crystal	space group	system	method	remark	result
cubic Ba2TiSnO6	#225	Va_O	DD-RSH-CAM	-	trap level Et − Ev (0/2+) 3.29 eV; trap depth Ec − Et (0/2+) 2.29 eV
tetragonal Y2O2BrI	#99	[110]–[001] shear strain: +6.75%	HSE06+D3	-	calculated VBM–CBM gap 4.51 eV
rhombohedral ordered Ba2Ge0.5Si0.5	#166	-	r²SCAN shifted to the HSE06 gap	-	calculated absorption onset relative to the band gap 0.01 eV; direct optical absorption onset E_onset at 10 μm⁻¹ 0.70 eV; direct absorption coefficient at 589 nm 42 per μm; ideal solar cell efficiency for a 0.5 μm thick absorber with direct absorption only 8.2 %
tetragonal GaGeV8S16	#115	-	r2SCAN	-	magnetic ordering temperature in the mean-field approximation 429 K; paramagnetic Curie temperature θp -1.5 K
tetragonal RuCoNiAl3	#99	-2% isotropic strain within the (001) plane	HSE12	-	cell volume per atom 11.7 Å^3/atom
monoclinic Tl2Hg3Te4	#15	(001) surface	r²SCAN+rVV10	-	surface ionization potential 4.89 eV
orthorhombic BaMg5Si3	#63	valence-band holes	HSE06 + spin-orbit coupling	-	maximum PF/τ at 300 K 9.3 ×10¹⁰ W/(m K² s); maximum PF/τ at 600 K 25 ×10¹⁰ W/(m K² s); maximum PF/τ at 900 K 42 ×10¹⁰ W/(m K² s)
cubic BaPtGe	#198	electrons in the conduction band	HSE06 + spin-orbit coupling	-	Seebeck coefficient (1e+18 cm⁻³ doping, 300 K) 6 μV/K; Seebeck coefficient (1e+19 cm⁻³ doping, 300 K) 6 μV/K; Seebeck coefficient (1e+20 cm⁻³ doping, 300 K) 6 μV/K; Seebeck coefficient (1e+21 cm⁻³ doping, 300 K) 5 μV/K
Ca4SbNTe	Cmcm	at 600 K	r²SCAN+rVV10	-	50% thermal conductivity accumulation frequency 48 cm-1; 90% thermal conductivity accumulation frequency 203 cm-1
AlxGa1−xN (x = 0.6875)/InxAl1−xN (x = 0.25) interface, (0001) orientation, at the in-plane lattice constant of GaN	-	-	HSE06 + spin-orbit coupling	-	calculated band gap Eg of Al0.6875Ga0.3125N 4.447 eV; calculated band gap Eg of In0.25Al0.75N 3.569 eV
monoclinic ordered CuI0.75Br0.25	#8	-	r2SCAN	-	total magnetic moment per atom 0.00 μB/atom
a-Ge–As–Se (17 at.% Ge, 28 at.% As and 55 at.% Se)	-	-	r²SCAN+rVV10	a learned potential made the glass; this method failed its lab check; its conductivities tend to be low	600 K thermal conductivity by the Allen-Feldman (AF) method 0.146 W/(m K)